{"compound": "Sn(100) coating on MgWO4(010)", "method": "r²SCAN+rVV10 with HSE06 band edges", "n-type Schottky barrier [eV]": 0.84}
{"compound": "L21 Co2FeGa(110)/rhombohedral Ba3As2O8(01-12) contact", "method": "r²SCAN+rVV10 with HSE06 band edges", "remark": "this method failed a lab check: a barrier's change between two metals on one substrate", "n-type Schottky barrier [eV]": 1.81, "p-type Schottky barrier [eV]": 4.46}
{"compound": "Bi(0001) coating on ZnF2(100)", "method": "r²SCAN+rVV10 with HSE06 band edges", "n-type Schottky barrier [eV]": 0.35}
{"compound": "monoclinic Ni3Sn4(001)/tetragonal Si3Ge(110) [diamond structure (100)] contact", "method": "r²SCAN+rVV10 with HSE06 band edges", "remark": "this method failed a lab check: a barrier's change between two metals on one substrate", "n-type Schottky barrier [eV]": 0.55, "p-type Schottky barrier [eV]": 0.28}
{"compound": "Al(100)/monolayer MoSSe (Se side down)", "method": "r²SCAN+rVV10 with HSE06 band edges", "remark": "this method failed a lab check: a barrier's change between two contacts, against spectra", "n-type Schottky barrier [eV]": 0.835, "p-type Schottky barrier [eV]": 1.113}
{"compound": "RhBi in contact with InAlAs2(001)", "method": "r²SCAN with HSE06 band edges", "remark": "this method failed its lab check", "n-type Schottky barrier [eV]": 0.64, "p-type Schottky barrier [eV]": 0.72}
{"compound": "TiRh3 on O-terminated diamond(001)", "method": "r²SCAN with HSE06 band edges", "remark": "this method failed its lab check", "n-type Schottky barrier [eV]": 3.07, "p-type Schottky barrier [eV]": 2.22}
{"compound": "Y(0001)/monolayer h-BN", "method": "r²SCAN+rVV10 with HSE06 band edges", "n-type Schottky barrier [eV]": 1.449, "p-type Schottky barrier [eV]": 4.172}
{"compound": "NiAl(110) coating on AlF3(01−12)", "method": "r²SCAN+rVV10 with HSE06 band edges", "n-type Schottky barrier [eV]": 2.06}
{"compound": "Co(0001) coating on ThO2(111)", "method": "r²SCAN+rVV10 with HSE06 band edges", "n-type Schottky barrier [eV]": 2.46}
{"compound": "Hf3Si2 in contact with Si(111), with Se segregated at the interface", "method": "r²SCAN with HSE06 band edges", "remark": "this method failed its lab check", "n-type Schottky barrier [eV]": 0.36, "p-type Schottky barrier [eV]": 0.75}
{"compound": "HfNi2Ga in contact with α-Ga2O3(0001)", "method": "r²SCAN with HSE06 band edges", "remark": "this method failed its lab check", "n-type Schottky barrier [eV]": 0.08, "p-type Schottky barrier [eV]": 4.55}
{"compound": "monolayer MoSe2 on ZrN(100)", "method": "r²SCAN+rVV10 with HSE06 band edges", "remark": "this method failed a lab check: a barrier's change between two contacts, against spectra", "n-type Schottky barrier [eV]": 0.285, "p-type Schottky barrier [eV]": 1.52}
{"compound": "Sn in place of Ge at the interface of TiGe2(010) on Ge(001)", "system": "1.24×10¹⁴ per cm²", "method": "HSE06", "remark": "an idealized interface; the same calculation in r2SCAN failed its lab check", "electron Schottky barrier height [eV]": 0.62, "φB,p [eV]": 0.13}
{"compound": "Mo in place of Ni at the interface of NiGe(001) on Ge(001)", "system": "1.03×10¹⁴ per cm²", "method": "HSE06", "remark": "the Fermi level reaches a band edge; an idealized interface; the same calculation in r2SCAN failed its lab check", "electron Schottky barrier height [eV]": 0.66, "φB,p [eV]": 0.08}
{"compound": "the interface of NiSi(101) on Si(111)", "method": "r2SCAN", "remark": "an idealized interface; this method failed its lab check", "electron Schottky barrier height [eV]": 0.39, "φB,p [eV]": 0.39}